First-principles data

- NiV₂S₅ (space group Cmcm): r2SCAN+rVV10 relative change in magnetic moment per unit volumetric strain, (dM/M)/(dV/V) 10.8, modulus of hydrostatic compression 35.1 GPa
- Ba₂SrAu (space group Cmcm): r2SCAN relative change in magnetic moment per unit volumetric strain, (dM/M)/(dV/V) -0.30